DFT results

## orthorhombic KTiNbO5 (#62)
r²SCAN+rVV10 results
unit cell volume: 442.2 Å³
number of formula units Z: 4
volume per atom: 13.82 Å³

## orthorhombic ScZr2PdCu2Al3 (#38)
PET-OMAD-S (machine-learned potential) results
unit cell volume (18 atoms): 299.2 Å³

## orthorhombic Rb2Cu2HfS4 (#21)
PET-OMat-S (machine-learned potential) results
unit cell volume (Z = 2): 446.6 Å³

## rhombohedral YInN2 (#166)
LDA results
unit cell volume (hexagonal axes, 12 atoms): 157.0 Å³
volume per atom: 13.08 Å³

## orthorhombic Ni5Pd3Cu4Sn4 (#47)
HSEsol+SOC results
unit cell volume (16 atoms): 216.7 Å³

## c-Si
LDA results
unit cell volume (8 atoms): 158.6 Å³

## tetragonal Au5InP (#123)
PET-OMat-S (machine-learned potential) results
unit cell volume (Z = 1): 132.3 Å³

## orthorhombic Ta2CN (#47)
MACE-MPA-0 (machine-learned potential) results
unit cell volume: 177.1 Å³
number of atoms in the cell: 16

## rock-salt NaF (#225)
revPBE+D3 results
unit cell volume: 101.0 Å³
number of formula units Z: 4

## zinc-blende InSb (#216)
MACE-MPA-0 (machine-learned potential) results
unit cell volume (8 atoms): 289.0 Å³

## AgTe3 (Im-3m)
r²SCAN+rVV10 results
unit cell volume (Z = 2): 224.2 Å³

## orthorhombic Zr2TiFe3Si3 (#46)
r2SCAN results
unit cell volume (Z = 4): 526.7 Å³

## triclinic Mn7O12 (#2)
r²SCAN+U results
unit cell volume (19 atoms): 207.1 Å³

## tetragonal FeGa2Te4 (#111)
SCAN+rVV10 results
remark: not the ground state
unit cell volume: 209.2 Å³
number of formula units Z: 1

## orthorhombic Zr2AuC (#63)
PBEsol results
unit cell volume (Z = 4): 259.3 Å³

## SiSe2 (P21/c)
r²SCAN+rVV10 results
unit cell volume: 319.2 Å³
number of atoms in the cell: 12
volume per atom: 26.60 Å³